- KY2NbO6 [C2/m]: DFT-r2SCAN electron effective mass along [010] 2.1 m_e, electron effective mass along a direction 4° from the reciprocal axis c* 15 m_e, electron effective mass along a direction 4° from [100] 34 m_e
- CsTlCdCl6 [P312]: r2SCAN+rVV10 effective mass of electrons in the (001) plane 1.6 m_e, electron effective mass along c 1.5 m_e
- C3H16N2O8P2 [C2/c]: r2SCAN+rVV10 electron effective mass along [010] 0.66 m_e, effective mass of electrons at an angle of 15° to the crystallographic c axis 0.78 m_e, electron eff. mass (15° off the (100) normal) 1.0 m_e
- CsMn2GeCl8 [P-3]: r2SCAN+U+rVV10 effective mass of electrons in the (001) plane 1.2 m_e, electron effective mass along c 0.55 m_e
- Li2Cd3(SeO3)4 [P-1]: DFT-r2SCAN effective electron mass along a direction 15° from [010] 1.5 m_e, electron eff. mass (9° off the (100) normal) 1.9 m_e, effective mass of electrons at an angle of 3° to the crystallographic c axis 2.9 m_e
- Cs2SeBr2F4 [I4/mmm]: r2SCAN+rVV10 electron effective mass along c 0.11 m_e
- Rb3HoSc2Te6 [C2/m]: r2SCAN+rVV10 electron effective mass along [010] 0.54 m_e, electron effective mass along a direction 2° from [100] 0.55 m_e, electron effective mass along a direction 2° from the reciprocal axis c* 1.0 m_e
- Rb2MnU3O11 [R-3c]: r2SCAN+U effective mass of electrons in the (001) plane 44 m_e
- Na2Cu(AsO4)(CO3) [P21/m]: DFT-r2SCAN electron effective mass along [010] 9.5 m_e, electron effective mass along a direction 3° from [100] 17 m_e
- Ba4SiP4 [P42/nmc]: r2SCAN+rVV10 effective mass of electrons in the (001) plane 0.51 m_e, electron effective mass along c 0.65 m_e
- Ca4NpN5 [I4/m]: DFT-r2SCAN effective mass of electrons in the (001) plane 21 m_e
- TlC4O2F2 [P-1]: DFT-r2SCAN effective mass of electrons at an angle of 16° to [111] 0.63 m_e, electron effective mass along a direction 29° from [100] 1.9 m_e, effective mass of electrons at an angle of 2° to [11−1] 2.4 m_e